Simulation summary

cubic Cu1 O3 V1 (Im-3) / GGA-PBE / net magnetic moment: 0.00 μB/formula unit
tetragonal Ca1 Cs2 Eu1 Sb2 (P-4m2) / r2SCAN+rVV10 / magnetic moment per formula unit: 0.00 μB
tetragonal Al3 F11 H4 Rb6 (P4/mmm) / r2SCAN meta-GGA / total magnetic moment: 0.00 μB per formula unit
rhombohedral B5 Br3 O6 (R-3c) / HSE06 hybrid DFT / magnetic moment: 0.00 μB per formula unit
Na2CoI4 (I-42m) / r2SCAN meta-GGA / net magnetic moment: 3.00 μB/formula unit
orthorhombic S3 Sn1 U1 (Pnma) / r2SCAN+rVV10 / magnetic moment: 2.0 μB per formula unit
tetragonal N2 Sr1 Ti1 (P4/nmm) / r2SCAN meta-GGA / net magnetic moment: 0.00 μB/formula unit
tetragonal Co1 Cu2 O4 Sr1 (P4/mmm) / optB86b-vdW (remark: another spin order may be lower) / total spin moment: 1.62 μB per formula unit
trigonal Cs1 Sb1 Sc2 Te2 (P-3m1) / r2SCAN meta-GGA / net magnetic moment: 0.00 μB per formula unit
trigonal C2 Na1 O6 Y1 (P-31c) / r2SCAN meta-GGA / net magnetic moment: 0.00 μB/formula unit
Li4Zn2GaAsS8 (C2) / r2SCAN+rVV10 / total spin moment: 0.00 μB per formula unit
trigonal As2 Cd1 Mg2 (P-3m1) / HSE06 hybrid DFT / net moment per formula unit: 0.00 μB
rhombohedral B1 H1 Tc2 (R-3m) / r2SCAN meta-GGA / magnetic moment: 0.00 μB per formula unit
tetragonal Fe8 Sn1 (I4/mmm) / r2SCAN meta-GGA / total magnetic moment: 21.62 μB/formula unit
monoclinic Cr1 O4 Ti1 (Cc) / r2SCAN+U / total spin moment: 2.00 μB per formula unit
U2ReOs2 (Cmcm) / r2SCAN meta-GGA / net magnetic moment: 0.00 μB/formula unit
CaZnGe (P63/mmc) / GGA-PBE / total spin moment per formula unit: 0.00 μB
orthorhombic Ba1 O2 Pd1 (Cmcm) / HSE06 hybrid DFT / total magnetic moment per formula unit: 0.00 μB
tetragonal Co2 Ni4 Zr1 (I4/mmm) / BEEF-vdW / total magnetic moment: 3.77 μB per formula unit
trigonal As1 Cu1 Se1 Th1 (P3m1) / r2SCAN meta-GGA / total magnetic moment per formula unit: 0.00 μB
ThCoSn (P-62m) / r2SCAN meta-GGA / net magnetic moment: 0.00 μB/formula unit
triclinic Ag2 Cu1 O4 P1 (P1) / PBE0 / net magnetic moment per formula unit: 0.00 μB
cubic Fe2 Ni1 Pb1 (F-43m) / vdW-DF (remark: another spin order may be lower) / total magnetic moment per formula unit: 5.60 μB
orthorhombic Ge3 Ni5 U1 (Pnma) / r2SCAN meta-GGA / total magnetic moment: 0.00 μB per formula unit
CsLaZnTe3 (Cmcm) / GGA-PBEsol / total magnetic moment per formula unit: 0.00 μB
CsNaAg4Te3 (P4/mmm) / r2SCAN+rVV10 / total magnetic moment: 0.00 μB/formula unit
tetragonal Sb2 Sc1 Zr3 (I4mm) / r2SCAN meta-GGA / net magnetic moment per formula unit: 0.00 μB
monoclinic Na1 Ni3 O6 (Cm) / r2SCAN+rVV10 (remark: the magnetic order is undecided) / total magnetic moment: 0.00 μB/formula unit
triclinic Fe3 Ga2 Mn4 (P-1) / r2SCAN meta-GGA / total spin moment per formula unit: 0.00 μB
trigonal Au2 Gd1 Ge2 La1 (P3m1) / r2SCAN meta-GGA / net moment: 0.00 μB per formula unit
tetragonal Co1 K1 O2 (P4/nmm) / r2SCAN meta-GGA (remark: the magnetic order is undecided) / total magnetic moment per formula unit: 0.00 μB
Ti3NiAl2N (Fd-3m) / r2SCAN meta-GGA / net magnetic moment: 0.00 μB/formula unit